Computed values

Compound, Symmetry, Method, Remark, Net magnetic moment [μB/formula unit]
Nb2TiVO8, Cmm2, HSEsol, another spin order may be lower, 3.0